Calculated properties

| Formula | Symmetry | Functional | Result |
|---|---|---|---|
| Ba<sub>4</sub>BeO<sub>3</sub>Te<sub>2</sub> | P6<sub>3</sub>/mmc | DFT (r2SCAN) | mass density 4.82 g/cm³; energy relative to competing phases 55 meV/atom |
| Ba<sub>2</sub>XeO<sub>6</sub> | Fm-3m | DFT-PBE | mass density 5.60 g/cm³; E<sub>coh</sub> 3.53 eV atom⁻¹ |
| LiInSi | F-43m | DFT (r2SCAN) | mass density 4.117 g/cm³; ⟨d<sub>NN</sub>⟩ 2.697 Å; cell length a 6.230 Å; average distance from the In site to its 4 nearest neighbors 2.697 Å |
| KMo2O6 | P4/mmm | DFT (r2SCAN) | mass density 4.75 g/cm³; energy relative to competing phases 52 meV/atom; E<sub>coh</sub> 5.39 eV atom⁻¹; DOS at E<sub>F</sub> 0.17 per eV per atom |
| CuScTe<sub>2</sub> | P3m1 | DFT (r2SCAN) | mass density 5.82 g/cm³; energy relative to competing phases 27 meV/atom; E<sub>coh</sub> 4.01 eV atom⁻¹ |
| CsBaBi<sub>6</sub> | R-3m | DFT (r2SCAN) | mass density 7.97 g/cm³; energy relative to competing phases 112 meV/atom; E<sub>coh</sub> 2.38 eV atom⁻¹; DOS at E<sub>F</sub> 0.57 per eV per atom |
| CrRuO₄ | P2₁/c | r2SCAN+U | mass density 5.86 g/cm³; DOS at E<sub>F</sub> 0.15 per eV per atom |
| NaTiO(PO<sub>4</sub>) | Cc | DFT (r2SCAN) | mass density 3.35 g/cm³; energy relative to competing phases -16 meV/atom; E<sub>coh</sub> 5.73 eV atom⁻¹ |
| CaFe<sub>2</sub>O<sub>5</sub> | Pmmn | DFT (r2SCAN) | mass density 3.93 g/cm³; energy relative to competing phases 84 meV/atom; E<sub>coh</sub> 5.07 eV atom⁻¹ |
| NaBiF₄ (sodium bismuth fluoride) | P3, trigonal | rev-vdW-DF2 | mass density 6.38 g/cm³; energy relative to competing phases -28 meV/atom |
| YHfNbO<sub>6</sub> | Cc | DFT-PBE | mass density 6.92 g/cm³; energy relative to competing phases 46 meV/atom; E<sub>coh</sub> 7.26 eV atom⁻¹ |
| Sr<sub>3</sub>Zn<sub>6</sub>Ga<sub>2</sub>Ge<sub>4</sub> | I4/mmm | DFT (r2SCAN) | mass density 5.96 g/cm³; energy relative to competing phases -4 meV/atom; E<sub>coh</sub> 2.80 eV atom⁻¹; DOS at E<sub>F</sub> 0.20 per eV per atom |
| Pb3Ga4O6(PO4)2 | P321 | DFT (r2SCAN) | mass density 6.45 g/cm³; energy relative to competing phases 42 meV/atom; E<sub>coh</sub> 4.92 eV atom⁻¹ |
| MnFeIn<sub>2</sub>O<sub>6</sub> | Pc | r2SCAN+U | mass density 6.37 g/cm³; energy relative to competing phases 46 meV/atom |
| ScNi<sub>4</sub>In | F-43m | DFT (r2SCAN) | mass density 8.21 g/cm³; energy relative to competing phases -54 meV/atom; E<sub>coh</sub> 4.57 eV atom⁻¹; DOS at E<sub>F</sub> 0.74 per eV per atom |
| Co5Pd4H | I4/mmm | DFT (r2SCAN) | mass density 10.07 g/cm³; energy relative to competing phases 87 meV/atom; E<sub>coh</sub> 4.18 eV atom⁻¹; DOS at E<sub>F</sub> 0.53 per eV per atom |